{"compound": "ordered Cd0.875Zn0.125Te", "space_group": "F-43m, #216", "method": "r2SCAN + spin-orbit coupling", "remark": "The undoped crystal's own electrons and holes change the coefficient by 10 μV/K or more up to 10¹⁸ per cm³ at 900 K, and the second set's often at heavier doping and lower temperature too. Those values hang on the gap, and on giving electrons and holes the same relaxation time. r2SCAN usually makes a gap too narrow. HSE06 gives these bands a gap of 1.32 eV", "undoped conductivity σ divided by scattering time τ at 600 K [×10¹⁸ per Ω m s]": 0.00028, "undoped conductivity σ divided by scattering time τ at 900 K [×10¹⁸ per Ω m s]": 0.012}